Q: What does r2SCAN+rVV10 give for TcAg$_2$Cl$_6$ (R$\bar{3}$)?
A: The magnetic moment per atom is 0.00 μB per atom.

Task: estimate the r2SCAN result for Ga$_2$Ti$_2$Zr (P4/mbm).
Answer: shear modulus of elasticity 71.1 GPa, Young's modulus E 177 GPa, Poisson's coefficient ν 0.24, crystal density 6.21 g/cm³, bulk modulus (K) 112 GPa and universal anisotropy 0.53

Q: What does r2SCAN give for Hf3SiO8 (P-43m) (at 300 K)?
A: The lattice thermal conductivity is 6.4 W m⁻¹ K⁻¹, the isotopically pure lattice thermal conductivity is 6.4 W m⁻¹ K⁻¹, the κ$_{ph}$ with boundary scattering for 100 nm grains is 4.7 W m⁻¹ K⁻¹, the lattice thermal diffusivity is 2.3 mm²/s, the heat capacity at constant volume (C$_v$) is 2.81 MJ/(m³ K) and the heat-capacity-weighted relative anharmonic linewidth (% of phonon frequency) is 1.9.

Task: estimate the HSEsol result for MnSrCs$_2$I$_5$Br (I4mm) (remark: doubtful: the cell and its end members may not have kept one structure).
Answer: Cs$_2$SrMnBr$_6$–Cs$_2$SrMnI$_6$ mixing energy (Fm$\bar{3}$m endmembers as reference) 2.343 meV atom⁻¹